According to HSE06, rhombohedral BFO has a theoretical min. direct gap of 3.47 eV and a bandgap calculated with spin–orbit coupling (SOC) of 3.35 eV.
At the r2SCAN+rVV10 level, monoclinic RuRb2Cl4F2 (#12) shows an average Bader charge of Rb of 0.88 e, an average Bader charge of Ru of 1.71 e, an average Bader charge of Cl of -0.55 e and an average Bader charge of F of -0.64 e.
According to HSE06, monoclinic CrTlS2 (#11) has a theoretical min. direct gap of 1.22 eV and a bandgap calculated with spin–orbit coupling (SOC) of 1.06 eV.
At the MACE-MPA-0+D3(BJ) (machine-learned potential) level, ScZrTaO6 (P42nm) (+2.4% biaxial strain in the (001) plane, other dimensions held) shows a lowest zone-centre optic mode frequency (negative when imaginary) of 43.35 cm-1.
According to r2SCAN, tetragonal Sc3Y5 (#99) has a ΔHf of 0.08 eV atom⁻¹.
According to CCSD(T) embedded in RPA+, migration of the S interstitial in ordered zinc-blende GaInAs2 (neutral charge state) (remark: The program warned of gap_may_close) has an energy barrier for diffusion within the (0 0 1) plane of 0.88 eV.
According to r2SCAN, tetragonal InAu4Zr5 (#123) has a magnetization of 0.001 T and a spin polarization ratio at the Fermi level of -4 %.
According to r2SCAN+rVV10, monoclinic CaSrSb2As2 (#6) has a DOS at the Fermi level (SOC included) of 0.27 per eV per atom.
At the r2SCAN level, Ti2Ni2InBi (I-42d) shows a high-frequency dielectric constant of 23.9, an ε_ionic of 7.44, a refractive index (RI) of 4.89, a refractive index anisotropy (Δn) of 0.010, a sub-gap reflectivity R of 0.436 and an optical polarizability of 22.5 Å³ per formula unit.
According to r2SCAN+rVV10, triclinic C6H4Cl4GaNSTe (#2) has a Te 5p electron count per atom (filled states) of 2.9, an occupied Te 5p band centre relative to the VBM of -3.12 eV, a S 3p electron count per atom (filled states) of 3.9, an occupied S 3p band centre relative to the VBM of -3.18 eV, a Cl 3p electron count per atom (filled states) of 5.4 and an occupied Cl 3p band centre relative to the VBM of -2.15 eV.
According to r2SCAN, monoclinic Ag6SeF5 (#12) has an ε2^inter(3 eV) of 1.8 and an ε2^inter(5 eV) of 3.6.
At the MACE-MPA-0 (machine-learned potential) level, tetragonal AlNi2AgTe4 (#121) shows a ΔHf of -0.18 eV atom⁻¹.
According to r2SCAN with HSE06 band edges, a S_Al center in monoclinic Al2Ag2SeS3 (#5) has a (0/+) CTL above the VBM of 0.70 eV, a (0/+) CTL below the CBM of 2.21 eV, a (−/0) CTL above the VBM of 1.25 eV, a (−/0) CTL below the CBM of 1.66 eV, a (2−/−) CTL above the VBM of 2.25 eV and a (2−/−) CTL below the CBM of 0.66 eV.
According to PBEsol, Au2GeTe3 (Imm2) has a mean atomic volume of 29.8 Å³/atom.
At the r2SCAN level, SrPd3O6 (Cmmm) (at 300 K) shows a percentage ratio of third-order to harmonic forces under classical thermal sampling of 14, a Γ_4ph as a percentage of Γ_total for heat-carrying phonons of 6 and a percentage of κ_lat carried by phonon coherences of 1.
According to r2SCAN, Gd2Ti4O11 (C2/c) has an average self-force constant of Gd of 188 N/m, an average self-force constant of Ti of 394 N/m and an average self-force constant of O of 213 N/m.